Calculated properties

BaSr5Ca6 (#71)
functional: r²SCAN
nearest-neighbour Sr–Ca distance: 4.09 angstrom
nearest-neighbour Ba–Sr distance: 4.17 angstrom

BaMgFeF7 (#14)
functional: r2SCAN+U
nearest-neighbour Fe–F distance: 1.88 angstrom
nearest-neighbour Mg–F distance: 1.90 angstrom
nearest-neighbour Ba–F distance: 2.59 angstrom